crystal	space group	case	functional	remark	result
Rb₃AsTeS₃	Pnma	-	HSE06	-	theoretical energy band gap 2.72 eV
zinc-blende ZnS	F-43m	Al on Zn's site next to Cl on S's site	HSE06	Al_Zn–Cl_S(+2) is lower with its parts further apart	pair binding energy (Fermi energy at the valence band edge, positive if bound) -0.68 eV; pair binding energy (Fermi energy at mid-gap, positive if bound) -0.68 eV
quartz-type BAsO4	P3121	Cl on O's site, site 6c at 0.13 0.72 0.29	r²SCAN with HSE06 band edges	-	zero-phonon transition energy for hole capture by the q = -1 defect 3.55 eV; lattice relaxation energy for hole capture by the -1 charge state 1.65 eV; average vibrational quantum for hole capture by a center of charge -1 51 meV; lower bound on the electron–phonon coupling strength (Huang–Rhys S) for hole capture at defect charge -1 32.7; classical hole capture barrier (q = -1) 0.54 eV; luminescence peak if a centre of charge -1 captures a hole radiatively 1.89 eV
Ca₂Pt₃InGa₄	C222	Zn on the Ga site (ZnGa) (site 1 of 3), site fraction 1/12	r2SCAN	-	lattice constant a 5.948 Å; b-axis length 5.972 Å; unit-cell edge length c 10.99 Å; avg. dopant–NN distance (4 neighbors) 2.559 Å; atomic volume change ΔΩ/Ω_0 -0.158 %
Pt₂GeBi₃	Pm	-	r²SCAN+rVV10	-	ρλ along the worst axis 32.5 ×10⁻¹⁶ Ω m²
SrAgGa₆	P4/mmm	(001) slab, terminated by a half-occupied layer of Sr over Ga	r2SCAN	-	half the trace of the surface stress tensor (tensile positive) 1.8 N/m
alpha-quartz silicon(IV) oxide	P3₂21	Mg–Na complex (Mg_Si–Naᵢ)	r2SCAN	the host may rearrange around Mg_Si–Na_i(-3); Mg_Si–Na_i(-3) may not be converged; at or just beyond a band edge in HSE06	ε(3−/−) − E_v 7.25 eV
P₂S₇	P2₁/c	P vacancy (VP), Wyckoff 4e, fractional coordinates (0.34, 0.71, 0.82), defect formation energy minimized over allowed chemical potentials	r²SCAN+rVV10 with HSE06 band edges	From another starting structure this defect rearranged the whole cell, so a lower form exists, its energies are upper limits, and its levels may be wrong	formation energy with the Fermi level at midgap 1.28 eV